hexagonal Ca3NBi in P63/mmc, cell parameters taken from Ca3NSb | r2SCAN50 | calculated band gap 3.05 eV
tetragonal ZnZrSc4 in P4/mmm | r²SCAN | width of hyperbolic range 0.00 eV | mean interband ε2 from 800 to 2500 nm 40
tetragonal Al7Sr2Ge in P4mm | r²SCAN | states at the Fermi level 0.31 per eV per atom
monoclinic NbSmSr2O6 in P21/c | r²SCAN | mean Bader basin volume (Sr) 16.7 Å³ | mean Bader basin volume (Sm) 15.0 Å³ | mean Bader basin volume (Nb) 8.9 Å³ | mean Bader basin volume (O) 14.7 Å³
hexagonal GaTi4AsN2 in P-6m2 | r²SCAN | mean Bader basin volume (Ti) 9.4 Å³ | mean Bader basin volume (Ga) 22.0 Å³ | mean Bader basin volume (As) 20.0 Å³ | mean Bader basin volume (N) 11.8 Å³
P63/mmc Hf(10-10)/I4/m Hf5Te4(110), lattice match 2 | r2SCAN+rVV10 | work of separation 2.01 J/m² | shortest distance across 2.77 Å | contact potential 0.454 eV
monoclinic Ti2HfO6 in P2/c | r²SCAN | net magnetic moment 0.00 μB per atom
C2/m TiO(001)/I41/amd Zr9S2(101) | r2SCAN+rVV10 | work of separation 2.84 J/m² | shortest distance across 2.04 Å | contact potential 0.61 eV
tetragonal Ga3PdCa in I4mm | r²SCAN | colour CIELAB (L*) 87 | colour CIELAB (a*) -3 | colour CIELAB (b*) 14 | colour CIELAB (C*) 15
tetragonal InV2Nb in P4/mmm | r²SCAN (remark: metallic, and in good metals electrons carry most of the heat) | bulk over shear modulus 1.59 | longitudinal sound speed 5.29 km/s | transverse sound speed 3.09 km/s | mean sound speed 3.43 km/s | Debye temperature 396 K | minimum lattice thermal conductivity 0.96 W/(m K)
ScTiRe4 in F-43m | HSE06 | calculated band gap 0.00 eV
glassy TaBaGeOx (Ta:Ba:Ge = 75:13:12) | r2SCAN+rVV10 (remark: a learned potential made the glass) | density 7.027 g/cm³ | Young's modulus 76.045 GPa | mean coordination of the cations 5.871 | mean bond length 2.107 Å | formation energy -2.945 eV/atom